Computed values

hexagonal Mg₁₄CuGa intermetallic in P6̄m2, No. 187 by r²SCAN → states at the Fermi level 0.29 per eV per atom
cubic barium zinc osmium oxide (Ba₂ZnOsO₆) in Fm3̄m, No. 225 by r²SCAN → states at the Fermi level 0.54 per eV per atom
Ag4Ru6O19 in I23 by r²SCAN → states at the Fermi level 0.44 per eV per atom
hexagonal Ge₃Hf₅P in P6₃/mcm, No. 193 by r²SCAN → states at the Fermi level 0.34 per eV per atom